Simulation summary

Calculations on matlockite-type samarium oxide chloride (300 K) with r2SCAN yield a median velocity of phonons carrying heat along the best-conducting direction of 2.1 km s⁻¹ and a median lifetime of heat-carrying phonons along the direction of highest thermal conductivity of 4.7 ps.

Calculations on InSbSe in Cm (600 K) with r2SCAN+rVV10 yield a median velocity of phonons carrying heat along the best-conducting direction of 1.3 km s⁻¹ and a median lifetime of heat-carrying phonons along the direction of highest thermal conductivity of 10 ps.

Calculations on ThNCl in P4/nmm (at 300 K) with r2SCAN yield a median velocity of phonons carrying heat along the best-conducting direction of 2.2 km s⁻¹ and a median lifetime of heat-carrying phonons along the direction of highest thermal conductivity of 7.3 ps.

With r2SCAN, we obtain for indium(II) sulfide (InS) in Pnnm (600 K) a median velocity of phonons carrying heat along the best-conducting direction of 1.6 km s⁻¹ and a median lifetime of heat-carrying phonons along the direction of highest thermal conductivity of 15 ps.

With r2SCAN, we obtain for YCuSe2 in C2/m (300 K) a median speed of the phonons responsible for heat conduction along the hardest heat-flow direction of 1.5 km s⁻¹ and a median τ_ph (heat carriers, lowest-κ direction) of 26 ps.

With r2SCAN+rVV10, we obtain for Y2NBr2Cl in C2/m (300 K) a median speed of the phonons responsible for heat conduction along the hardest heat-flow direction of 1.2 km s⁻¹ and a median τ_ph (heat carriers, lowest-κ direction) of 23 ps.

Calculations on MnP2O6 in C2/c (at 300 K) with r2SCAN+U yield a median group velocity v_g of the heat carriers of 1.7 km s⁻¹.

With r2SCAN, we obtain for BaRh(PO4)2 in C2/m (300 K) a median velocity of phonons carrying heat along the best-conducting direction of 2.2 km s⁻¹ and a median lifetime of heat-carrying phonons along the direction of highest thermal conductivity of 1.3 ps.

Calculations on anorpiment (As2S3) in P-1 (at 300 K) with r2SCAN+rVV10 yield a median speed of the phonons responsible for heat conduction along the hardest heat-flow direction of 1.1 km s⁻¹ and a median τ_ph (heat carriers, lowest-κ direction) of 8.2 ps.

Calculations on indium orthovanadate (InVO4) in Pnc2 (300 K) with r2SCAN yield a median velocity of phonons carrying heat along the best-conducting direction of 2.8 km s⁻¹ and a median lifetime of heat-carrying phonons along the direction of highest thermal conductivity of 7.2 ps.

With r2SCAN, we obtain for SrAlGeH in P3m1 (600 K) a median group velocity v_g of the heat carriers of 2.5 km s⁻¹.

Calculations on WTeSe in C2/m (600 K) with r2SCAN+rVV10 yield a median speed of the phonons responsible for heat conduction along the hardest heat-flow direction of 1.0 km s⁻¹ and a median τ_ph (heat carriers, lowest-κ direction) of 62 ps.

Calculations on Ce2(CN2)NCl in Cmmm (600 K) with r2SCAN yield a median group velocity v_g of the heat carriers of 2.3 km s⁻¹.

With r2SCAN, we obtain for ScGaS3 in Pnma (300 K) a median velocity of phonons carrying heat along the best-conducting direction of 2.2 km s⁻¹ and a median lifetime of heat-carrying phonons along the direction of highest thermal conductivity of 25 ps.

With r2SCAN, we obtain for Li2Cu2TeO6 in C2/m (300 K) a median speed of the phonons responsible for heat conduction along the hardest heat-flow direction of 1.9 km s⁻¹ and a median τ_ph (heat carriers, lowest-κ direction) of 14 ps.

Calculations on tungsten sulfide selenide (WSeS) in P-3m1 (600 K) with r2SCAN+rVV10 yield a median speed of the phonons responsible for heat conduction along the hardest heat-flow direction of 1.3 km s⁻¹ and a median τ_ph (heat carriers, lowest-κ direction) of 64 ps.